First-principles data

Al5Hf2Si (space group P-4m2) by r2SCAN → smallest principal plasma frequency 2.87 eV, maximum plasma frequency over all directions 3.75 eV, unscreened plasma frequency along a 3.75 eV, plasma energy along the b direction 3.75 eV, ħω_p,c 2.87 eV, rms Fermi velocity 6.72 10⁵ m/s
Al2GeSe (space group I-42d) by PBEsol → elastic modulus C13 45.66 GPa, elastic modulus C33 91.41 GPa, elastic modulus C44 38.90 GPa, νH 0.284, vL (polycrystal) 5.303 km/s, S-wave velocity of the polycrystalline material 2.912 km/s
Mn2Tl2SbSe6 (space group C2/m) by r2SCAN+rVV10 → ρλ product along the least favorable axis 58.3 ×10⁻¹⁶ Ω m², current spin polarisation P 97 %
In5MnHf (space group P4/mmm) by r2SCAN+SOC → magneto-crystalline anisotropy energy density K_MCA -1.83 MJ/m³, magneto-crystalline anisotropy energy E_MCA -1.8 meV per magnetic atom
K2CdO2 (space group Pbcn), interstitial H, in the growth that favours it most by r2SCAN with HSE06 band edges (remark: further charges may be stable) → formation energy ΔEf with the Fermi level at the center of the bandgap 0.39 eV
Hf3ScC2Se2 (space group P3m1) by MACE-MPA-0 (machine-learned potential) (remark: without LO-TO splitting) → ω_max(Γ) 436 cm^-1
Nb2Se9 (space group P-1), P_Se, 2i Wyckoff site with reduced coordinates (0.08, 0.84, 0.17) by r2SCAN+rVV10 with HSE06 band edges → (+/0) defect level above the top of the valence band 0.15 eV, donor ionization energy (+/0) 1.33 eV, acceptor ionization energy (0/-) 0.83 eV, (0/-) defect level below the bottom of the conduction band 0.65 eV
Ni4MgDy (space group F-43m) by r2SCAN → volume per atom 14 A^3/atom
TaInSe2 (space group P-6m2) by r2SCAN → computed band gap with SOC 0.00 eV
TaHfSi2As2 (space group P4mm) by r2SCAN → shear elastic modulus 97.2 GPa, modulus of elasticity 240 GPa, Poisson ratio 0.23, theoretical density 9.30 g/cm3, bulk modulus B 150 GPa, universal anisotropy factor AU 0.29
CrBa3O6 (space group Cmc21) by r2SCAN → specific heat cv at 298 K 0.362 J g⁻¹ K⁻¹
MnAg2GeS4 (space group I-42m) by r2SCAN → compression modulus 62 GPa
CoSc2Mg2 (space group I4/mmm) by PBEsol → N(E) within ~0.2 eV of EF 0.601 states/eV per atom, near-EF spin polarization -0.69 %, VRH shear modulus G 23.40 GPa, VRH Young's modulus 61.68 GPa, elastic modulus C11 115.6 GPa, elastic modulus C12 24.63 GPa
4H-SiC, Ge_Si-v_C complex by r2SCAN → (2+/+) defect level above the top of the valence band 1.18 eV, (+/0) defect level above the top of the valence band 1.40 eV, acceptor ionization energy (0/-) 2.20 eV, (-/2-) defect level above the top of the valence band 2.32 eV
ScTiN2 (space group R-3m) by r2SCAN → lowest principal plasma energy 5.62 eV, median-to-maximum ratio of the plasma frequencies along the three principal axes 1, solar absorptance of a flat surface 46 %, daylight transmittance at a film thickness of 10 nm 70 %, plasmonic quality factor −ε1/ε2 at 633 nm 0.10, reflectance at 633 nm 25 %
NiRu2W3 (space group P4/mmm) by HSE06 → N(E) within ~0.2 eV of EF 0.624 states/eV per atom, VRH shear modulus G 131.7 GPa, VRH Young's modulus 346.4 GPa, elastic modulus C11 563.7 GPa, elastic modulus C12 134.5 GPa, elastic modulus C13 249.3 GPa